First-principles data

DFT-r2SCAN predicts that V₂Re₃Mn [P3̄m1] has a total magnetic moment per formula unit of 0.00 μB.
DFT-PBEsol predicts that CrPt5 [Pm] has a total spin moment per formula unit of 0.00 μB.
DFT-HSE06 gives Cs2HgPdCl6 [I4/mmm] a magnetic moment of 0.00 μB/formula unit.
r2SCAN+rVV10 predicts that KLi₃CuBr₅ [P2₁] has a magnetic moment per formula unit of 0.00 μB.